Computed values

1. bismuthyl fluoride (R-3m): PBEsol conventional cell volume (hexagonal axes) 274.7 Å³, number of atoms in the cell 18, volume per atom 15.26 Å³
2. W3ReB4 (Imm2): r²SCAN volume of the unit cell 164.0 Å³, number of atoms in the cell 16
3. Ir5Pt (P4/mmm): r²SCAN+rVV10 unit cell volume 85.53 Å³, number of formula units Z 1
4. Ge2SnSSe2 (P-3m1): PET-MAD-S 1.6 (machine-learned potential) unit cell volume 138.9 Å³, number of atoms in the cell 6
5. Fe6SiGe2 (P-62m): r²SCAN unit cell volume (Z = 1) 109.4 Å³, volume per atom 12.15 Å³
6. Ba2Be2HfO6 (R-3m): r²SCAN unit cell volume (hexagonal axes, Z = 3) 440.6 Å³, volume per atom 13.35 Å³
7. C4H14CuK2N6O8 (P21/c): r²SCAN+rVV10 volume of the conventional unit cell (70 atoms) 665.0 Å³
8. GeSi11 (Pmm2): SevenNet-0 (machine-learned potential) volume of the unit cell (12 atoms) 247.6 Å³
9. Ba2Mn3ZnGe4 (P4/nmm): r²SCAN cell volume V 437.4 Å³, number of atoms in the cell 20, volume per atom 21.87 Å³
10. Sc4H7 (P-43m): r²SCAN unit cell volume 107.9 Å³, number of atoms in the cell 11
11. U3Co2Ni4 (Cmcm): r²SCAN cell volume (Z = 8) 1021 Å³, volume per atom 14.18 Å³
12. Na2ClI (I-42d): PET-OMat-S (machine-learned potential) unit cell volume 598.2 Å³, number of formula units Z 4
13. ordered Ge0.75Sn0.25 (P63mc): PET-OMat-S (machine-learned potential) unit-cell volume 216.6 Å³, number of atoms in the cell 8, volume per atom 27.08 Å³
14. Mo2RhNi (Pmmm): PBEsol unit cell volume (Z = 1) 54.17 Å³
15. Al2HfZrSi2 (P-3m1): PBE cell volume 101.1 Å³, number of formula units Z 1, volume per atom 16.85 Å³
16. delafossite silver indium oxide: r²SCANh cell volume V (hexagonal axes) 175.7 Å³, number of formula units Z 3